Simulation summary

* BaAl₂As₂ (P2₁/c, no. 14), free carriers (electrons): HSE06 + SOC peak relaxation-time-normalized power factor at 300 K 9.6 ×10¹⁰ W/(m K² s), peak relaxation-time-normalized power factor at 600 K 23 ×10¹⁰ W/(m K² s), peak relaxation-time-normalized power factor at 900 K 34 ×10¹⁰ W/(m K² s)
* Sr₃GeO (Imma, no. 74), free carriers (electrons): r2SCAN + SOC (remark: The undoped crystal's own electrons and holes change the coefficient by 10 μV/K or more up to 10¹⁸ per cm³ at 600 K and up to 10¹⁹ at 900 K, and the second set's often at heavier doping and lower temperature too. Those values hang on the gap, and on giving electrons and holes the same relaxation time. r2SCAN usually makes a gap too narrow. HSE06 gives these bands a gap of 0.56 eV) peak relaxation-time-normalized power factor at 300 K 4.5 ×10¹⁰ W/(m K² s), peak relaxation-time-normalized power factor at 600 K 12 ×10¹⁰ W/(m K² s), peak relaxation-time-normalized power factor at 900 K 20 ×10¹⁰ W/(m K² s)
* K₂ThF₆ (P6̄2m, no. 189), free carriers (electrons): HSE06 + SOC peak relaxation-time-normalized power factor at 300 K 3.6 ×10¹⁰ W/(m K² s), peak relaxation-time-normalized power factor at 600 K 6.8 ×10¹⁰ W/(m K² s), peak relaxation-time-normalized power factor at 900 K 7.4 ×10¹⁰ W/(m K² s)
* calcium indium oxide (CaIn₂O₄) (Pnma, no. 62), hole transport: HSE06 + SOC peak relaxation-time-normalized power factor at 300 K 22 ×10¹⁰ W/(m K² s), peak relaxation-time-normalized power factor at 600 K 30 ×10¹⁰ W/(m K² s), peak relaxation-time-normalized power factor at 900 K 32 ×10¹⁰ W/(m K² s)
* orthorhombic CaTiO3 (Pnma), electrons: r2SCAN + SOC peak relaxation-time-normalized power factor at 300 K 32 ×10¹⁰ W/(m K² s), peak relaxation-time-normalized power factor at 600 K 71 ×10¹⁰ W/(m K² s), peak relaxation-time-normalized power factor at 900 K 100 ×10¹⁰ W/(m K² s)
* Ba3SrTa2O9 (P63/m), electrons: r2SCAN + SOC peak relaxation-time-normalized power factor at 900 K 14 ×10¹⁰ W/(m K² s)
* TeSe₂ (P2₁, no. 4), free carriers (electrons): r2SCAN + SOC (remark: The undoped crystal's own electrons and holes change the coefficient by 10 μV/K or more up to 10¹⁹ per cm³ at 900 K, and the second set's often at heavier doping and lower temperature too. Those values hang on the gap, and on giving electrons and holes the same relaxation time. r2SCAN usually makes a gap too narrow. HSE06 gives these bands a gap of 1.25 eV) max. power factor/τ (Seebeck magnitude ≥ 100 μV/K, T = 300 K) 14 ×10¹⁰ W/(m K² s)
* C₁₀H₂₆O₆P₂Sn (P1̄, no. 2), free carriers (electrons): r2SCAN + SOC peak relaxation-time-normalized power factor at 300 K 10 ×10¹⁰ W/(m K² s), peak relaxation-time-normalized power factor at 600 K 11 ×10¹⁰ W/(m K² s), peak relaxation-time-normalized power factor at 900 K 11 ×10¹⁰ W/(m K² s)
* holmium(III) hydride (HoH₃) (P3̄c1, no. 165), hole transport: HSE peak relaxation-time-normalized power factor at 300 K 2.4 ×10¹⁰ W/(m K² s), peak relaxation-time-normalized power factor at 600 K 6.8 ×10¹⁰ W/(m K² s), peak relaxation-time-normalized power factor at 900 K 12 ×10¹⁰ W/(m K² s)
* lanarkite (dilead oxide sulfate), hole transport: r2SCAN + SOC peak relaxation-time-normalized power factor at 300 K 16 ×10¹⁰ W/(m K² s), peak relaxation-time-normalized power factor at 600 K 26 ×10¹⁰ W/(m K² s), peak relaxation-time-normalized power factor at 900 K 31 ×10¹⁰ W/(m K² s)
* wurtzite-stannite Ag₂ZnSiS₄, free carriers (electrons): r2SCAN + SOC peak relaxation-time-normalized power factor at 300 K 1.9 ×10¹⁰ W/(m K² s), peak relaxation-time-normalized power factor at 600 K 5.3 ×10¹⁰ W/(m K² s), peak relaxation-time-normalized power factor at 900 K 9.4 ×10¹⁰ W/(m K² s)
* TaIrSi (Pnma, no. 62), free carriers (electrons): HSE06 + SOC peak relaxation-time-normalized power factor at 300 K 0.27 ×10¹⁰ W/(m K² s), peak relaxation-time-normalized power factor at 600 K 0.98 ×10¹⁰ W/(m K² s), peak relaxation-time-normalized power factor at 900 K 1.7 ×10¹⁰ W/(m K² s)
* half-Heusler HoPtSb, hole transport: r2SCAN + SOC (remark: The undoped crystal's own electrons and holes change the coefficient by 10 μV/K or more up to 10¹⁹ per cm³ at 600 K and up to 10¹⁹ at 900 K, and the second set's often at heavier doping and lower temperature too. Those values hang on the gap, and on giving electrons and holes the same relaxation time. In the DFT code and without spin-orbit coupling, HSE06 gives these bands a gap of 0.74 eV) max. power factor/τ (Seebeck magnitude ≥ 100 μV/K, T = 600 K) 11 ×10¹⁰ W/(m K² s), max. power factor/τ (Seebeck magnitude ≥ 100 μV/K, T = 900 K) 22 ×10¹⁰ W/(m K² s)
* luzonite Cu₃AsS₄, hole transport: HSE06 + SOC peak relaxation-time-normalized power factor at 300 K 19 ×10¹⁰ W/(m K² s), peak relaxation-time-normalized power factor at 600 K 52 ×10¹⁰ W/(m K² s), peak relaxation-time-normalized power factor at 900 K 87 ×10¹⁰ W/(m K² s)
* Ga₂TeSe₄ (I4/m, no. 87), free carriers (electrons): HSE06 + SOC peak relaxation-time-normalized power factor at 300 K 15 ×10¹⁰ W/(m K² s), peak relaxation-time-normalized power factor at 600 K 43 ×10¹⁰ W/(m K² s), peak relaxation-time-normalized power factor at 900 K 65 ×10¹⁰ W/(m K² s)
* Na₂PdH₄ (I4/mmm, no. 139), free carriers (electrons): HSE06 + SOC peak relaxation-time-normalized power factor at 300 K 8.7 ×10¹⁰ W/(m K² s), peak relaxation-time-normalized power factor at 600 K 25 ×10¹⁰ W/(m K² s), peak relaxation-time-normalized power factor at 900 K 45 ×10¹⁰ W/(m K² s)
* LaBi₅O₉ (Cm, no. 8), hole transport: HSE06 + SOC peak relaxation-time-normalized power factor at 300 K 10 ×10¹⁰ W/(m K² s), peak relaxation-time-normalized power factor at 600 K 12 ×10¹⁰ W/(m K² s), peak relaxation-time-normalized power factor at 900 K 12 ×10¹⁰ W/(m K² s)
* Sr₂InTaO₆ (C2/m, no. 12), hole transport: HSE06 + SOC peak relaxation-time-normalized power factor at 300 K 30 ×10¹⁰ W/(m K² s), peak relaxation-time-normalized power factor at 600 K 42 ×10¹⁰ W/(m K² s), peak relaxation-time-normalized power factor at 900 K 45 ×10¹⁰ W/(m K² s)
* MgCd₂Se₃ (Imm2, no. 44), free carriers (electrons): HSE06 + SOC peak relaxation-time-normalized power factor at 300 K 1.6 ×10¹⁰ W/(m K² s), peak relaxation-time-normalized power factor at 600 K 4.3 ×10¹⁰ W/(m K² s), peak relaxation-time-normalized power factor at 900 K 7.8 ×10¹⁰ W/(m K² s)
* Li₂In₂SiS₆ (Cc, no. 9), free carriers (electrons): r2SCAN + SOC peak relaxation-time-normalized power factor at 300 K 2.6 ×10¹⁰ W/(m K² s), peak relaxation-time-normalized power factor at 600 K 7.0 ×10¹⁰ W/(m K² s), peak relaxation-time-normalized power factor at 900 K 11 ×10¹⁰ W/(m K² s)
* K₃(B₁₂H₁₂)Br (R3̄m, no. 166), free carriers (electrons): r2SCAN + SOC max. power factor/τ (Seebeck magnitude ≥ 100 μV/K, T = 600 K) 7.6 ×10¹⁰ W/(m K² s), max. power factor/τ (Seebeck magnitude ≥ 100 μV/K, T = 900 K) 16 ×10¹⁰ W/(m K² s)
* NaTmS₂ (R3̄m, no. 166), hole transport: HSE peak relaxation-time-normalized power factor at 300 K 15 ×10¹⁰ W/(m K² s), peak relaxation-time-normalized power factor at 600 K 41 ×10¹⁰ W/(m K² s), peak relaxation-time-normalized power factor at 900 K 66 ×10¹⁰ W/(m K² s)
* ScInO₃ (Pnma, no. 62), free carriers (electrons): r2SCAN + SOC peak relaxation-time-normalized power factor at 300 K 2.7 ×10¹⁰ W/(m K² s), peak relaxation-time-normalized power factor at 600 K 7.5 ×10¹⁰ W/(m K² s), peak relaxation-time-normalized power factor at 900 K 13 ×10¹⁰ W/(m K² s)
* B-type yttrium(III) oxide, free carriers (electrons): r2SCAN + SOC peak relaxation-time-normalized power factor at 300 K 4.4 ×10¹⁰ W/(m K² s), peak relaxation-time-normalized power factor at 600 K 12 ×10¹⁰ W/(m K² s), peak relaxation-time-normalized power factor at 900 K 20 ×10¹⁰ W/(m K² s)